DFT results

Crystal & Symmetry & Case & Functional & Result \\
\hline
As2 Cd1 & P4$_1$2$_1$2 & 600 K & r2SCAN+rVV10 & lattice thermal conductivity along the a axis 1.9 W/m·K; b-direction phonon thermal conductivity k$_{ph}$ 1.9 W/m·K; lattice thermal conductivity along [001] 1.8 W/m·K \\
Ca1 Ge2 Mg1 O6 & C2/c & 300 K & DFT-r2SCAN & lattice thermal conductivity along the a axis 3.6 W/m·K; b-direction phonon thermal conductivity k$_{ph}$ 3.0 W/m·K; lattice thermal conductivity along [001] 5.0 W/m·K \\
ZnInCrSe4 & Imma & at 600 K & DFT-r2SCAN & lattice thermal conductivity 2.3 W/m·K; k$_L$ (no isotope scattering) 2.3 W/m·K; lattice contribution to the thermal conductivity with 100 nm grains 1.5 W/m·K; lattice heat diffusivity 1.3 mm²/s; volumetric heat capacity at constant volume 1.79 MJ/(m³ K); heat-capacity-weighted phonon–phonon linewidth in per cent of frequency 3.8 \\
Ca1 Ge2 Mn1 O6 & C2/c & 300 K & r2SCAN+U & lattice thermal conductivity 4.6 W/m·K; k$_L$ (no isotope scattering) 4.7 W/m·K; lattice contribution to the thermal conductivity with 100 nm grains 3.5 W/m·K; lattice heat diffusivity 1.8 mm²/s; volumetric heat capacity at constant volume 2.52 MJ/(m³ K); heat-capacity-weighted phonon–phonon linewidth in per cent of frequency 2.0 \\